## orthorhombic samarium iron boride (SmFeB$_{4}$) (Pbam)
r²SCAN results
energy above the convex hull: 34 meV per atom
density of states at the Fermi level: 0.21 per eV per atom
bare Sommerfeld coefficient: 3.00 mJ/(mol K²)
crystal density: 6.90 g/cc
net non-4f magnetic moment: 1.56 μB per formula unit

## Ti2VWN2 (P4mm), on the lattice of Ti2TaWN2
PBEsol+DMFT results
γ$_{el}$: 17.052 mJ/(mol K²)

## tetragonal titanium vanadium ruthenium silicide (TiVRu$_{2}$Si$_{4}$) (P4/mmm), on the lattice of TiVNi2Si4
PBEsol+DMFT results
γ$_{el}$: 22.352 mJ/(mol K²)

## tetragonal Sc-Ni-Ag compound ScNi$_{2}$Ag (P4/mmm)
r²SCAN results
energy above the convex hull: 140 meV per atom
crystal binding energy relative to isolated atoms: 4.28 eV/atom
density of states at the Fermi level: 0.28 per eV per atom
bare Sommerfeld coefficient: 2.64 mJ/(mol K²)
crystal density: 7.95 g/cc

## half-Heusler ScPdSb (F-43m)
r²SCAN results
lattice vibrational entropy at 50 K: 9.3 J/(mol K)
lattice vibrational entropy at 100 K: 33.9 J/(mol K)
lattice vibrational entropy at 200 K: 74.7 J/(mol K)
lattice vibrational entropy at 298 K: 102.3 J/(mol K)
lattice vibrational entropy at 600 K: 153.3 J/(mol K)
lattice vibrational entropy at 1000 K: 191.1 J/(mol K)

## CaSn2 (R-3m)
r2SCAN+rVV10, harmonic results
first phonon band gap edge ratio from r2SCAN (upper/lower, 1 when there is no gap): 1.37
zero-point energy (r2SCAN): 23.1 meV per atom
r²SCAN-calculated S$_{vib}$ at 298 K: 123.0 J/(mol K)

## TcRh6Sn (P4/mmm)
r²SCAN results
energy above the convex hull: 0.0 meV per atom
crystal binding energy relative to isolated atoms: 5.49 eV/atom
density of states at the Fermi level: 0.65 per eV per atom
bare Sommerfeld coefficient: 12.32 mJ/(mol K²)
crystal density: 12 g/cc
SOC-corrected formation energy: -0.214 eV/atom

## cubic calcium manganese oxide (CaMn$_{7}$O$_{12}$) (Im$\bar{3}$)
r2SCAN+U results
constant-volume heat capacity at 50 K: 44 J/(mol K)
constant-volume heat capacity at 100 K: 144 J/(mol K)
constant-volume heat capacity at 200 K: 308 J/(mol K)
constant-volume heat capacity at 298 K: 392 J/(mol K)
constant-volume heat capacity at 600 K: 468 J/(mol K)
constant-volume heat capacity at 1000 K: 488 J/(mol K)

## TbTi2Ga4 (I4/mmm, No. 139)
PBEsol+DMFT results
γ$_{el}$: 16.793 mJ/(mol K²)

## tetragonal Sc-Pd-Al-Ga compound ScPd$_{4}$AlGa$_{2}$ (P4/mmm)
PBEsol+DMFT results
γ$_{el}$: 7.464 mJ/(mol K²)

## cubic Mg-Zr-Pd compound Mg$_{2}$ZrPd (F$\bar{4}$3m)
r²SCAN results
energy above the convex hull: 60 meV per atom
crystal binding energy relative to isolated atoms: 3.64 eV/atom
density of states at the Fermi level: 0.16 per eV per atom
bare Sommerfeld coefficient: 1.52 mJ/(mol K²)
crystal density: 5.53 g/cc

## a-Cu$_{75}$Y$_{25}$
r²SCAN results
remark: a learned potential made the glass
S$_{vib}$ at room temperature: 4.58 k_B per atom
zero-point energy (ZPE): 25.9 meV per atom

## orthorhombic WVGe$_{2}$Si$_{2}$ (Amm2)
PBEsol+DMFT results
γ$_{el}$: 5.634 mJ/(mol K²)

## monoclinic Y-Pt-Ag compound Y$_{4}$Pt$_{3}$Ag (Pm)
r²SCAN results
energy above the convex hull: 0.0 meV per atom
crystal binding energy relative to isolated atoms: 5.65 eV/atom
density of states at the Fermi level: 0.60 per eV per atom
bare Sommerfeld coefficient: 11.36 mJ/(mol K²)
crystal density: 9.63 g/cc
SOC-corrected formation energy: -1.084 eV/atom

## hexagonal Er$_{5}$Si$_{3}$C (P6$_{3}$/mcm)
r²SCAN results
energy above the convex hull: 37 meV per atom
density of states at the Fermi level: 0.68 per eV per atom
bare Sommerfeld coefficient: 14.49 mJ/(mol K²)
crystal density: 8.11 g/cc

## rhombohedral La-Ce-Cu-Al compound LaCe$_{2}$Cu$_{2}$Al$_{7}$ (R$\bar{3}$m)
r²SCAN results
energy above the convex hull: 0.0 meV per atom
crystal binding energy relative to isolated atoms: 4.24 eV/atom
density of states at the Fermi level: 0.62 per eV per atom
bare Sommerfeld coefficient: 17.5 mJ/(mol K²)
crystal density: 5.22 g/cc